Calculated properties

We ran r2SCAN meta-GGA on hexagonal BaO12Sr2Y6 in P-6 (T = 600 K) and found that its frequency at which the normalised accumulated lattice thermal conductivity reaches 50% is 73 cm-1 and its frequency at which the normalised accumulated lattice thermal conductivity reaches 90% is 228 cm-1.
We ran r2SCAN meta-GGA on hexagonal GaOPSr in P6_3mc (T = 600 K) and found that its frequency at which the normalised accumulated lattice thermal conductivity reaches 50% is 70 cm-1 and its frequency at which the normalised accumulated lattice thermal conductivity reaches 90% is 156 cm-1.
When monoclinic O6TiV2 in Cm (T = 300 K) is calculated with r²SCAN+U, the frequency at which the normalised accumulated lattice thermal conductivity reaches 50% is 71 cm-1 and the frequency at which the normalised accumulated lattice thermal conductivity reaches 90% is 219 cm-1.
We ran r2SCAN meta-GGA on kagome Fe3Sn2 (T = 300 K) and found that its frequency at which the normalised accumulated lattice thermal conductivity reaches 50% is 61 cm-1 and its frequency at which the normalised accumulated lattice thermal conductivity reaches 90% is 194 cm-1.
When orthorhombic La2LiRbSe4 in Cmcm (T = 600 K) is calculated with r²SCAN+rVV10, the frequency at which the normalised accumulated lattice thermal conductivity reaches 50% is 34 cm-1 and the frequency at which the normalised accumulated lattice thermal conductivity reaches 90% is 104 cm-1.
We ran r2SCAN meta-GGA on monoclinic PtSbSi in P2_1/c (T = 300 K) and found that its frequency at which the normalised accumulated lattice thermal conductivity reaches 50% is 61 cm-1 and its frequency at which the normalised accumulated lattice thermal conductivity reaches 90% is 104 cm-1.
When monoclinic BaMoO6Se in P2_1/c (T = 300 K) is calculated with r2SCAN meta-GGA, the frequency at which the normalised accumulated lattice thermal conductivity reaches 50% is 43 cm-1 and the frequency at which the normalised accumulated lattice thermal conductivity reaches 90% is 319 cm-1.
When hexagonal AuCoS2 in P6_3/mmc (T = 600 K) is calculated with r2SCAN meta-GGA, the frequency at which the normalised accumulated lattice thermal conductivity reaches 50% is 103 cm-1 and the frequency at which the normalised accumulated lattice thermal conductivity reaches 90% is 233 cm-1.
We ran r²SCAN+U on monoclinic B2O4V in C2/c (T = 600 K) and found that its frequency at which the normalised accumulated lattice thermal conductivity reaches 50% is 147 cm-1 and its frequency at which the normalised accumulated lattice thermal conductivity reaches 90% is 438 cm-1.
When MnTi4(PO4)6 in R-3 (at 300 K) is calculated with r²SCAN+U, the frequency at which the normalised accumulated lattice thermal conductivity reaches 50% is 75 cm-1 and the frequency at which the normalised accumulated lattice thermal conductivity reaches 90% is 322 cm-1.
We ran r²SCAN+rVV10 on tetragonal As2CuGa3Te2 in P-4m2 (T = 600 K) and found that its frequency at which the normalised accumulated lattice thermal conductivity reaches 50% is 44 cm-1 and its frequency at which the normalised accumulated lattice thermal conductivity reaches 90% is 100 cm-1.
We ran r2SCAN meta-GGA on ZrSiO4 in I41/amd (at 300 K) and found that its frequency at which the normalised accumulated lattice thermal conductivity reaches 50% is 110 cm-1 and its frequency at which the normalised accumulated lattice thermal conductivity reaches 90% is 254 cm-1.
When trigonal BaIrO6Ru in P312 (T = 600 K) is calculated with r2SCAN meta-GGA, the frequency at which the normalised accumulated lattice thermal conductivity reaches 50% is 61 cm-1 and the frequency at which the normalised accumulated lattice thermal conductivity reaches 90% is 264 cm-1.
We ran r²SCAN+U on monoclinic CoO6Si2Zn in C2/c (T = 300 K) and found that its frequency at which the normalised accumulated lattice thermal conductivity reaches 50% is 68 cm-1 and its frequency at which the normalised accumulated lattice thermal conductivity reaches 90% is 257 cm-1.
We ran r2SCAN meta-GGA on cubic F3NSr3 in Pm-3m (T = 300 K) and found that its frequency at which the normalised accumulated lattice thermal conductivity reaches 50% is 54 cm-1 and its frequency at which the normalised accumulated lattice thermal conductivity reaches 90% is 195 cm-1.
When monoclinic BaO10Si3Y2 in P2_1/m (T = 600 K) is calculated with r2SCAN meta-GGA, the frequency at which the normalised accumulated lattice thermal conductivity reaches 50% is 54 cm-1 and the frequency at which the normalised accumulated lattice thermal conductivity reaches 90% is 324 cm-1.